Compound  Symmetry  System  Theory  Remark  Result
monoclinic BiAuO2  C2/c, #15  -  r2SCAN meta-GGA  -  shear modulus of elasticity 17 GPa; elastic modulus 45 GPa
tetragonal Ta5Mn4Rh(101) surface  P4/mmm, #123  11.8 Å slab  GGA-PBEsol  doubtful: two programs disagree under PBEsol  density of states N(E) averaged over approximately EF ± 0.2 eV 0.730 states/eV per atom; highest spin magnetic moment among all atomic sites 3.101 μB
amorphous Si72C28 (mass density 2.301 g cm⁻³)  -  -  r²SCAN+rVV10  a learned potential made the glass  minimum thermal conductivity κ_min at 300 K from the Cahill model 1.2 W/(m K); high-T Cahill-Watson-Pohl minimum thermal conductivity 1.5 W/(m K); longitudinal elastic wave speed 8.01 km s⁻¹; transverse sound velocity 5.11 km s⁻¹
rhombohedral LaLuI6  R3, #146  -  r²SCAN+U ΔSCF, scaled to measurement  -  estimated E_abs (Ce³⁺, lowest 4f→5d) 3.14 eV
triclinic C14H13ClN2PdS  P-1, #2  -  r²SCAN+rVV10  -  closest H–C contact distance 1.08 Å; first-neighbor distance r(N–N) 1.28 Å; closest N–C contact distance 1.37 Å; first-neighbor distance r(C–C) 1.38 Å; closest C–S contact distance 1.78 Å; closest Pd–C contact distance 1.98 Å
tetragonal NiRh4Zn2Ge  P4/mmm, #123  -  r2SCAN meta-GGA  -  stiffness matrix element C11 351 GPa; stiffness matrix element C12 126 GPa; stiffness matrix element C13 166 GPa; stiffness matrix element C33 305 GPa; stiffness matrix element C44 111 GPa; stiffness matrix element C66 64.8 GPa
orthorhombic Cs2CoS2  Ibam, #72  T = 300 K  r²SCAN+rVV10  -  median mean free path Λ of thermal energy carriers 15 nm; median group velocity vg of the heat carriers 1.7 km s⁻¹; median relaxation time of heat-carrying phonons 6.8 ps
orthorhombic ordered AgSn0.5Si0.5S2  Pmn21, #31  -  r2SCAN meta-GGA  -  powder d_eff 10.7 pm/V; maximum SHG coefficient d for parallel pump and harmonic polarizations 21.4 pm/V; Miller δ 0.046 pm/V